DFT results

r2SCAN+rVV10 run on amorphous Ti62Zr38 oxide (remark: a learned potential made the glass) finished: Cahill-Pohl minimum thermal conductivity at 300 K = 1.2 W/(m K), Cahill-Pohl minimum thermal conductivity at high temperature = 1.4 W/(m K), longitudinal speed of sound = 6.46 km/s, transverse speed of sound = 3.32 km/s
r2SCAN+rVV10 run on amorphous Hf–Al–Zr–O (18.3 at.% Hf, 11.3 at.% Al, 5.6 at.% Zr and 64.8 at.% O) (remark: a learned potential made the glass) finished: Cahill-Pohl minimum thermal conductivity at 300 K = 1.0 W/(m K), Cahill-Pohl minimum thermal conductivity at high temperature = 1.2 W/(m K), longitudinal speed of sound = 5.35 km/s, transverse speed of sound = 2.78 km/s
r2SCAN+rVV10 run on amorphous Ti–Al–O (21.7 at.% Ti, 13.9 at.% Al and 64.3 at.% O) (remark: a learned potential made the glass) finished: Cahill-Pohl minimum thermal conductivity at 300 K = 1.3 W/(m K), Cahill-Pohl minimum thermal conductivity at high temperature = 1.7 W/(m K), longitudinal speed of sound = 7.18 km/s, transverse speed of sound = 3.85 km/s
r2SCAN+rVV10 run on amorphous SiC0.37 (ρ = 2.321 g/cm³) (remark: a learned potential made the glass) finished: Cahill-Pohl minimum thermal conductivity at 300 K = 1.2 W/(m K), Cahill-Pohl minimum thermal conductivity at high temperature = 1.5 W/(m K), longitudinal speed of sound = 8.05 km/s, transverse speed of sound = 5.01 km/s